First-principles data

## Co3Pt in P4/mmm
r2SCAN results
density of states within about 0.4 eV of the Fermi level: 0.845 states/eV per atom
spin polarisation near the Fermi level: -67.59 %
largest spin moment on one atom: 2.101 μB

## ZrNbPd12Sb2 in I4/mmm
HSEsol results
density of states within about 0.4 eV of the Fermi level: 0.344 states/eV per atom
energy of mixing from ZrPd6Sb and NbPd6Sb in the P4/mmm structure: -1.581 meV/atom

## MgScSe2 in R3m
PBEsol results
density of states within about 0.4 eV of the Fermi level: 0.505 states/eV per atom

## La3Y3ScSe8 in R-3m, neutral Y on the La site (Y_La), 30 atoms/cell
AM05 results
density of states within about 0.4 eV of the Fermi level: 0.520 states/eV per atom